First-principles data

We ran r2SCAN meta-GGA on trigonal Sc-Pd-Ga-Al compound Sc2Pd4GaAl in #164 and found that its states at the Fermi level per eV per atom of its element (Sc 3d) is 0.90, its states at the Fermi level per eV per atom of its element (Pd 4d) is 0.17, its states at the Fermi level per eV per atom of its element (Ga 4s) is 0.042, its states at the Fermi level per eV per atom of its element (Ga 4p) is 0.86 and its states at the Fermi level per eV per atom of its element (Al 3p) is 0.94.